First-principles data

LDA predicts that tetragonal ZnCd2F2Br4 in #139 has a unit cell volume of 514.1 Å³, a number of formula units Z of 2 and a volume per atom of 28.56 Å³.